HSE06 predicts that AlInB<sub>2</sub>PAs<sub>3</sub> (Cm, monoclinic) has a volume of the conventional unit cell of 294.4 Å³ and a number of formula units Z of 2.
r2SCAN+rVV10 predicts that Tl2CdTe2 (Ibam) has a unit cell volume of 700.6 Å³ and a number of atoms in the cell of 20.
PET-OMat-S (machine-learned potential) predicts that gamma-Nb<sub>4</sub>N<sub>3</sub> has a unit cell volume (Z = 2) of 170.9 Å³ and a volume per atom of 12.21 Å³.
r²SCAN gives BaIn<sub>2</sub>Al<sub>2</sub> (P4/nmm, tetragonal) a volume of the unit cell of 266.7 Å³ and a number of atoms in the cell of 10.
PBEsol gives Mg<sub>3</sub>Zn<sub>3</sub>In<sub>4</sub>N<sub>8</sub> (C2, monoclinic) a unit cell volume (36 atoms) of 488.4 Å³.
SCAN+rVV10 gives B2 PdCu a conventional cell volume (Z = 1) of 25.92 Å³ and a volume per atom of 12.96 Å³.
r2SCAN+rVV10 predicts that LiHg12 (Im-3) has a unit cell volume (26 atoms) of 621.7 Å³.
r2SCAN+rVV10 gives Fr<sub>2</sub>PdBr<sub>2</sub>Cl<sub>2</sub> (I4/mmm, tetragonal) a volume of the unit cell (14 atoms) of 464.9 Å³ and a volume per atom of 33.21 Å³.
r²SCAN gives Ni<sub>7</sub>PtSi<sub>8</sub> (P-1, triclinic) a cell volume (32 atoms) of 394.9 Å³.
PBEsol predicts that Si3C (P3m1) has a conventional cell volume of 174.5 Å³ and a number of atoms in the cell of 12.
PET-OMat-S+D3(BJ) (machine-learned potential) predicts that SrPbAsBr (Pmm2, orthorhombic) has a volume of the conventional unit cell of 169.8 Å³ and a number of formula units Z of 1.
LDA gives Ti4InSiC2 (P-6m2) a volume of the conventional unit cell (8 atoms) of 106.2 Å³.
r2SCAN+rVV10 gives KMnCl<sub>3</sub> (potassium manganese chloride) (Imma, orthorhombic) a cell volume (Z = 4) of 482.2 Å³.
r²SCAN gives La<sub>2</sub>Fe<sub>2</sub>O<sub>5</sub>S<sub>2</sub> (C2/m, monoclinic) a unit-cell volume (22 atoms) of 375.5 Å³.
PBEsol predicts that CdZnSi<sub>2</sub>As<sub>4</sub> (I-4, tetragonal) has a unit-cell volume of 361.2 Å³, a number of formula units Z of 2 and a volume per atom of 22.57 Å³.
r²SCAN gives B2 MgY (Pm-3m) a volume of the conventional unit cell of 55.40 Å³ and a number of formula units Z of 1.
HSE06+D3 gives ilmenite-type LiAsO3 (R-3) a unit cell volume (hexagonal axes) of 273.0 Å³ and a number of atoms in the cell of 30.
r²SCAN predicts that BaSn<sub>2</sub> (P-3m1, trigonal) has a volume of the unit cell (Z = 1) of 107.8 Å³.
HSE06 gives Ge<sub>3</sub>P<sub>5</sub> (C2/m, monoclinic) a cell volume (Z = 12) of 2426 Å³ and a volume per atom of 25.27 Å³.
HSE06 gives Ti<sub>4</sub>CoPd (P4/mmm, tetragonal) a unit cell volume of 91.78 Å³ and a number of formula units Z of 1.
PBEsol gives CdZnTe2 (I-42d) a cell volume (16 atoms) of 490.8 Å³.
PBEsol predicts that Al2O3 (R-3) has a cell volume (hexagonal axes) of 270.0 Å³, a number of atoms in the cell of 30 and a volume per atom of 9.000 Å³.
HSE06 gives Hf6Co4SiGe5 (Cm) a unit-cell volume (32 atoms) of 501.6 Å³.
r²SCAN predicts that trigonal KZn2ScTe4 (P-3m1, trigonal) has a unit-cell volume of 246.2 Å³, a number of formula units Z of 1 and a volume per atom of 30.78 Å³.
MACE-MPA-0+D3(BJ) (machine-learned potential) gives LiInO<sub>2</sub> (lithium indium oxide) (P4<sub>1</sub>2<sub>1</sub>2, tetragonal) a conventional cell volume (Z = 4) of 217.4 Å³.
r²SCAN predicts that AuCu (R-3m, rhombohedral) has a volume of the conventional unit cell (hexagonal axes, Z = 3) of 89.07 Å³ and a volume per atom of 14.84 Å³.
r2SCAN+rVV10 predicts that Hg<sub>10</sub>GeTcTe<sub>4</sub>S<sub>8</sub> (P1, triclinic) has a volume of the conventional unit cell of 651.1 Å³ and a number of atoms in the cell of 24.
r²SCAN predicts that In<sub>2</sub>Ga<sub>4</sub>O<sub>9</sub> (P-3c1, trigonal) has a volume of the conventional unit cell (Z = 2) of 320.1 Å³.
r²SCAN gives SrGeF<sub>6</sub> (strontium hexafluorogermanate) (Pna2<sub>1</sub>, orthorhombic) a unit cell volume (64 atoms) of 894.7 Å³.
PET-OMat-S (machine-learned potential) predicts that ZrPd<sub>2</sub>Au (I4/mmm, tetragonal) has a unit cell volume (8 atoms) of 136.3 Å³.
PBEsol predicts that BaLi<sub>2</sub>GeSSe<sub>3</sub> (P1, triclinic) (remark: doubtful: it relaxed to a cell whose proportions differ from the given one's by over 8%) has a conventional cell volume of 194.8 Å³, a number of atoms in the cell of 8 and a volume per atom of 24.35 Å³.
r2SCAN+rVV10 predicts that YBiFeMoO<sub>7</sub> (Cc, monoclinic) has a volume of the unit cell of 549.6 Å³ and a number of formula units Z of 4.